r²SCAN run on infinite-layer LaNiO2 (001) surface, top layer a half-occupied layer of NiO2, then La finished: Ni surface-atom displacement along the outward normal, referenced to the slab center = -0.20 Å, O surface-atom displacement along the outward normal, referenced to the slab center = -0.41 Å
r²SCAN run on Sr2Pt (Pnnm) finished: L* value = 76, CIE a* = 2, colour coordinate b* = 18, CIE 1976 a,b chroma = 18
r²SCAN run on Ba3Pb5 (Cmcm) finished: Ba-5d N(EF) per eV per Ba atom = 0.55, Pb-6s N(EF) per eV per Pb atom = 0.023, Pb-6p N(EF) per eV per Pb atom = 0.43
r²SCAN run on Yb2Cu2In (P4/mbm) finished: Yb-5d N(EF) per eV per Yb atom = 0.51, Yb-4f N(EF) per eV per Yb atom = 1.08, Cu-3d N(EF) per eV per Cu atom = 0.077, In-5s N(EF) per eV per In atom = 0.029, In-5p N(EF) per eV per In atom = 0.70
HSE06 run on Cs3H2I (P-3m1) finished: calculated smallest direct gap = 3.64 eV, calculated electronic band gap Eg with SOC included = 3.62 eV, calculated minimum direct band gap with spin-orbit coupling = 3.62 eV
r²SCAN+rVV10 with HSE06 band edges run on Pb2ZrTiO6(110) [I4mm] [perovskite (100)]/MgO(100) [Fm-3m] heterojunction finished: valence band lineup (Pb2ZrTiO6 measured from MgO) = 0.771 eV
HSE06 + SOC run on selenium(IV) oxide (P2_12_12_1), p-type conduction (remark: The holes are so heavy that they may hop rather than move in bands, which the calculation assumes) finished: thermoelectric power at 600 K and a carrier density of 1e+18 cm⁻³ = 859 μV K⁻¹, thermoelectric power at 600 K and a carrier density of 1e+19 cm⁻³ = 660 μV K⁻¹, thermoelectric power at 600 K and a carrier density of 1e+20 cm⁻³ = 462 μV K⁻¹, thermoelectric power at 600 K and a carrier density of 1e+21 cm⁻³ = 262 μV K⁻¹
r²SCAN run on Ta3Mo2Mn (Cmmm) finished: mean Bader effective charge QB of Ta = 0.62 e, mean Bader effective charge QB of Mo = -0.62 e, mean Bader effective charge QB of Mn = -0.64 e